At the DFT (r2SCAN) level, MgTiPtZn (F-43m) shows an elastic tensor component C11 of 166 GPa, an elastic tensor component C12 of 128 GPa and an elastic tensor component C44 of 112 GPa.
At the r²SCAN+U level, BaCuCrF7 (Cc) shows a bulk modulus K of 69 GPa.
According to PET-OMat-S (machine-learned potential), Au2Ag2SnBi (Cmcm) has a bulk modulus K of 77 GPa.
According to DFT (r2SCAN), CaNiCu (Cm) has a Fermi-level density of states of 0.57 per eV per atom.
According to r²SCAN with HSE06 band edges, an interstitial hydrogen atom (H_i) in Pb2(BO3)Br (P321) (growth conditions giving the lowest defect formation energy) has an energy of formation for net charge +1 with the electron chemical potential at the VBM of -0.96 eV, an energy of formation for net charge 0 with the electron chemical potential at the VBM of 2.22 eV and an energy of formation for net charge -1 with the electron chemical potential at the VBM of 4.47 eV.
At the DFT (r2SCAN) level, Cs2AlU3O12 (R-3m) shows a DOS at EF with SOC of 0.37 per eV per atom.
At the HSE06, of the electrons alone, at long wavelengths level, barium metatantalate (Pbam) shows a birefringence of 0.153 and a n of 2.057.
According to rVV10, Ge3S5Se (Cm) has a lowest zone-center optical phonon frequency (negative if imaginary) of 60.83 cm⁻¹.